First-principles data

orthorhombic KFe3F9 (Amm2) was studied in r2SCAN+U shifted to the HSE06 gap, where its calculated energy difference ΔE (absorption onset minus band gap) equals 0.11 eV, its photon energy at which the direct absorption coefficient reaches 10 μm⁻¹ equals 3.38 eV, its absorption coefficient at 589 nm from direct transitions equals 0.32 per μm and its maximum theoretical PV efficiency for a 0.5-micrometer-thick absorber (direct absorption only) equals 6.3 %.
Within r2SCAN, monoclinic zinc diarsenide is found to have a r2SCAN-BTE κ_l ∥ a at room temperature of 9.68 W/(m·K), a lattice thermal cond. κ_latt ∥ b (T = 300 K, r2SCAN, Boltzmann eq.) of 9.36 W/(m·K), a κ_L along c at room temperature (r2SCAN-BTE) of 12.29 W/(m·K), a Λ at κ_cum/κ_L = 0.5 (r2SCAN phonon BTE, 300 K) of 195.1 nm, an isotropic average of the lattice thermal conductivity tensor at room temperature without isotopic disorder (phonon Boltzmann equation, r2SCAN meta-GGA) of 10.53 W/(m·K) and a 4-phonon to total scattering rate ratio for heat-carrying modes (phonon BTE, r2SCAN, 300 K) of 7.0 %.
Within r2SCAN, tetragonal MgAg6Sn (P4/mmm) is found to have a spectral width of the indefinite-permittivity range of 0.00 eV and an average interband ε₂ between 800 and 2500 nm of 35.
Within r2SCAN+rVV10, triclinic C16H13Cl (P-1) is found to have a C–H nearest-neighbor distance of 1.08 angstrom, a C–C nearest-neighbor distance of 1.33 angstrom and a C–Cl nearest-neighbor distance of 1.74 angstrom.
Within r2SCAN+rVV10, trigonal KAm2Cl6 (P-31m) is found to have a formation energy per atom of -2.45 eV/atom.
Within r2SCAN+rVV10, tetragonal ordered Mg0.2Hg0.8Te (I-4m2) is found to have an energy separation ΔE to the next valence band of 0.00 eV.
Within r2SCAN, triclinic Ba3P4O13 (barium tetraphosphate) (P-1) is found to have a B/G of 2.08, a longitudinal speed of sound of 4.57 km/s, a transverse acoustic velocity of 2.47 km/s, a Debye sound velocity v_D of 2.76 km/s, a θ_D of 332 K and a minimum lattice thermal conductivity of 0.86 W/(m·K).
cubic Hg3BeTe4 (P-43m) was studied in DD-r2SCANH with spin-orbit coupling, where its calculated E_gap equals 0.66 eV.
Ruthenium substituting for magnesium (RuMg) in wurtzite magnesium telluride (P63mc) (1 in 18) was studied in AM05, where its cell spin magnetic moment equals 1.998 μ_B and its maximum local spin moment equals 1.327 μ_B.
Within HSE06, YAgW2O8 (P2/c) is found to have a calculated E_gap of 3.29 eV.
Within r2SCAN, tetragonal ScPdAgAu (I-4m2) is found to have a number of electrons in occupied 5d states per Au atom of 9.6 and an occupied Au 5d band center relative to the Fermi level of -5.15 eV.
InAs/InAs0.8125P0.1875 on InAs0.75P0.25(001) was studied in HSE06 with spin–orbit coupling, where its CBO (InAs0.8125P0.1875 relative to InAs) equals 0.0862 eV, its VBO (InAs relative to InAs0.8125P0.1875) equals 0.0929 eV, its calculated bandgap of InAs equals 0.308 eV and its calculated bandgap of InAs0.8125P0.1875 equals 0.487 eV.